DFT results

SrCaFeGeO6 [P4/nmm, tetragonal] by PBEsol+SOC => DOS near E_F (about ±0.4 eV) 0.221 states/eV per atom, maximum atom-resolved spin moment 2.859 Bohr magnetons, largest orbital moment magnitude on any atom 0.028 Bohr magnetons, configurational energy (F-43m ordering taken as zero) -30.39 meV/atom